DFT results

## Co2Ga2GeO8 in C2/m
r²SCAN+U results
total magnetic moment per formula unit: 0.00 μB

## Mn2FeF6 in P4_2/mnm
r²SCAN+U results
total magnetic moment per formula unit: 0.00 μB

## FePO4 in Pna2_1
r²SCAN results
total magnetic moment per formula unit: 0.00 μB

## Li3B13N13 in Pm
r²SCAN+rVV10 results
total magnetic moment per formula unit: 0.00 μB

## Ni2Ir2S5 in P-1
r²SCAN+rVV10 results
total magnetic moment per formula unit: 0.00 μB

## SrZnHf2O6 in R3
HSEsol results
total magnetic moment per formula unit: 0.00 μB

## CaSnH in P4/nmm
PBEsol results
total magnetic moment per formula unit: 0.00 μB

## SrMn2BiO6 in I4mm
PBEsol+U results
total magnetic moment per formula unit: 7.0 μB

## CaIr3 in Cmcm
r²SCAN results
total magnetic moment per formula unit: 0.00 μB

## BeGeP2 in I-42d
r²SCAN results
total magnetic moment per formula unit: 0.00 μB

## Fe2PtGa in F-43m
r²SCAN results
total magnetic moment per formula unit: 5.57 μB

## Ti6CO2 in P-31m
r²SCAN results
total magnetic moment per formula unit: 0.00 μB